Calculations on Hf2SiGe3N8 [C2/m] with SevenNet-l3i5 (machine-learned potential) yield a unit cell volume (28 atoms) of 310.5 Å³ and a volume per atom of 11.09 Å³.
Calculations on Sc6Ge2PTe3 [C2/m] with PET-OMAD-S (machine-learned potential) yield a unit cell volume of 529.5 Å³ and a number of atoms in the cell of 24.
Calculations on Sc2Ti2C3 [#12] with r2SCAN yield a unit cell volume of 182.0 Å³ and a number of formula units Z of 2.
Calculations on Mg6ZnGa2 [#189] with HSE06 yield a unit cell volume of 178.8 Å³ and a number of atoms in the cell of 9.